According to r2SCAN, substitutional cobalt on the silver site (site 2 of 2) in Ag3PS4 (silver thiophosphate) (Pmn21) (1/12 substitution) has a substitution energy of 0.24 eV.
At the SevenNet-0+D3(BJ) (machine-learned potential) level, substitutional gold on the zinc site in ZnTe (zinc telluride) (P6422) (1/12 substitution) shows a substitution energy of 0.40 eV.
According to r2SCAN, substitutional tungsten on the titanium site in TiMnCu4Ga2 (P4/mmm) (1/4 substitution) has a substitution energy of 2.32 eV.
According to PBEsol, substitutional lead on the bismuth site in ZrPd6Bi (P4/mmm) (1/4 substitution) has a substitution energy of -0.37 eV.
According to rVV10, substitutional chromium on the molybdenum site (site 2 of 3) in Mo3VSe3Te5 (P3m1) (1/9 substitution) has a substitution energy of 0.71 eV.
According to PBEsol, substitutional aluminum on the platinum site (next to 8 Pt and 4 Zn) in Pt5Pd2Zn (I4/mmm) (1/25 substitution) has a substitution energy of -2.18 eV.
At the MACE-MPA-0+D3(BJ) (machine-learned potential) level, substitutional bismuth on the tin site in Ag2FeSnS4 (Fmm2) (1/4 substitution) shows a substitution energy of 0.62 eV.
According to r2SCAN, substitutional silver on the aluminum site in CsCl-type nickel monoaluminide (1/16 substitution) has a substitution energy of 1.98 eV.
According to r2SCAN, substitutional tin on the aluminum site in Ti5ZnAl2 (C2/m) (1/8 substitution) has a substitution energy of 0.37 eV.
At the r2SCAN level, Ge substituting for Bi in Ba2BiNbO6 (C2/c) (1 in 4) shows a substitution energy of 0.08 eV.
According to OFR2, substitutional tin on the zirconium site in ZrSi2 (zirconium disilicide) (C2/c) (1/10 substitution) (remark: doubtful: it includes the strain energy of another functional's geometry) has a substitution energy of 4.94 eV.
At the HSE06 level, substitutional hafnium on the titanium site in TiNb2Ga4 (I4/mmm) (1/4 substitution) shows a substitution energy of -0.67 eV.
At the HSE06 level, substitutional copper on the iridium site (next to 2 In and 10 Ir) in Ir8In (I4/mmm) (1/24 substitution) shows a substitution energy of -0.04 eV.
According to r2SCAN+rVV10, substitutional nitrogen on the sulfur site in 1T-niobium disulfide (1/18 substitution) (remark: doubtful: it includes the strain energy of another functional's geometry) has a substitution energy of 0.81 eV.
According to AM05, Au substituting for Ni (site 1 of 2) in Ni2CuAl (I-4m2) (1 in 16) (remark: doubtful: it includes the strain energy of another functional's geometry) has a substitution energy of 0.43 eV.
According to SevenNet-l3i5 (machine-learned potential), substitutional tin on the silicon site (6-fold site) in Fe3Al2Si3 (P-1) (1/12 substitution) has a substitution energy of 1.35 eV.
At the PBEsol level, substitutional bromine on the tellurium site (site 1 of 2) in LaYCu2O2Te2 (P4mm) (1/8 substitution) shows a substitution energy of 0.14 eV.
According to HSE06+D3(BJ), substitutional gallium on the tin site (site 3 of 3) in NbSn3S7Se (P3m1) (1/9 substitution) has a substitution energy of 0.82 eV.
At the N12 level, N substituting for O (site 2 of 2) in ZnCr2SnO6 (R3) (1 in 24) (remark: doubtful: it includes the strain energy of another functional's geometry) shows a substitution energy of 3.77 eV.
At the PBEsol level, substitutional nickel on the palladium site (next to 2 Pd, 6 Ru and 4 Ta) in Ta2Ru3Pd3 (Pmmm) (1/12 substitution) shows a substitution energy of 0.17 eV.
According to N12, substitutional indium on the gold site (14-fold site) in BaAu8Cu4 (C2/m) (1/16 substitution) (remark: doubtful: it includes the strain energy of another functional's geometry) has a substitution energy of -0.18 eV.
According to PBEsol, substitutional selenium on the tellurium site in Zr6RuTe2 (P31m) (1/6 substitution) has a substitution energy of -0.52 eV.
According to r2SCAN, substitutional selenium on the arsenic site (site 4 of 8) in ordered In0.375Ga0.25Al0.375As (Cm) (1/24 substitution) (remark: doubtful) has a substitution energy of 0.37 eV.
According to r2SCAN+rVV10, substitutional copper on the chromium site in Mo7Cr (R-3m) (1/4 substitution) (remark: doubtful) has a substitution energy of 0.58 eV.
According to HSE06, substitutional magnesium on the calcium site in CaRuZn (C2/m) (1/12 substitution) has a substitution energy of -0.04 eV.
According to r2SCAN, Ag substituting for Mg in SrMg2Cu2Sn2 (R-3m) (1 in 8) has a substitution energy of 0.30 eV.
At the PET-OMAD-S (machine-learned potential) level, substitutional lead on the bismuth site in Au4InBiSb2 (I4/mmm) (1/4 substitution) shows a substitution energy of 0.04 eV.
According to PBEsol, substitutional cadmium on the gallium site (site 5 of 6) in InGa6As6Sb (Cm) (1/18 substitution) has a substitution energy of 0.82 eV.
According to HSE06, Ca substituting for Sr (14-fold site) in Sr5Bi2O2 (P4/mmm) (1 in 20) (remark: doubtful: it includes the strain energy of another functional's geometry) has a substitution energy of -0.20 eV.
At the r2SCAN level, substitutional germanium on the indium site in LaZnIn (P63mc) (1/8 substitution) shows a substitution energy of -0.13 eV.
According to PBEsol, Cl substituting for O (site 1 of 3) in Ca2Co3O8 (C2/m) (1 in 16) has a substitution energy of 1.71 eV.
At the r2SCAN level, Ga substituting for Sn (11-fold site) in Sr3Sn5 (Cmcm) (1 in 20) shows a substitution energy of 0.12 eV.